Compound & Symmetry & Functional & Temperature coefficient of the phonon-limited resistivity at 300 K [% per K] \\
\hline
Sr2As & I4/mmm & PBEsol & 0.34 \\